{"formula": "ordered ZnTe0.5Se0.5", "sg": "P-4m2, no. 115", "xc": "PBEsol, with HSE06's band energies", "relative contribution of acoustic phonons to the resistivity for conduction electrons, to the nearest 5 per cent [%]": 0.00, "τm (electrons) [fs]": 79, "best-axis electron mobility from a full-matrix-element calculation [cm²/Vs]": 960, "thermopower magnitude at an electron density of 10¹⁸ cm⁻³ from the same model [μV/K]": 220, "n-type density-of-states effective mass from HSE06 bands [m₀]": 0.14, "electron mobility perpendicular to the c axis in a tetragonal, trigonal or hexagonal crystal [cm²/Vs]": 910}